Q: What does r2SCAN+rVV10 give for rhombohedral Ca₂PdSi (space group R3m)?
A: The mean atomic volume is 28.5 Å³/atom.

Q: What does r2SCAN meta-GGA give for monoclinic V₈Cr₂Ir (space group C2/m)?
A: The elastic tensor component C46 is -39.5 GPa.

Task: estimate the r2SCAN+rVV10 result for monoclinic CrS₆F₂ (space group C2/m).
Answer: conduction-band effective mass 1.80 m_0

Task: estimate the DFT (PBEsol) result for Mo2GaC (space group R3m).
Answer: density of electronic states g(E) within roughly 0.2 eV on either side of the Fermi level 0.523 states/eV per atom and average band velocity magnitude at EF 4.599 10⁵ m/s

Task: estimate the r2SCAN+rVV10 result for orthorhombic NaBa₂O (space group Cmme).
Answer: shear modulus G 5 GPa and Young's modulus 14 GPa

Q: What does DFT (PBEsol) give for orthorhombic Ba₂In₂O₅ (+2% biaxial (001) strain at constant perpendicular cell length)?
A: The lowest ω_opt(Γ) (< 0 if imaginary) is 73.99 cm-1.

Q: What does r2SCAN meta-GGA give for tetragonal La₂TiPd₃As₄ (space group P4̄m2)?
A: The DOS(EF) is 0.43 per eV per atom.

Q: What does r2SCAN+rVV10 with HSE06 band edges give for a cadmium antisite on the tellurium site in monoclinic MgCdTe₂ (space group Cm) (2a site at x = 0.81, y = 0, z = 0.93, growth conditions giving the lowest defect formation energy) (remark: further charges may be stable)?
A: The charge-state +2 formation energy (EF at the VB maximum) is 0.47 eV, the charge-state +1 formation energy (EF at the VB maximum) is 1.74 eV, the charge-state 0 formation energy (EF at the VB maximum) is 2.90 eV, the charge-state -1 formation energy (EF at the VB maximum) is 5.03 eV and the charge-state -2 formation energy (EF at the VB maximum) is 7.71 eV.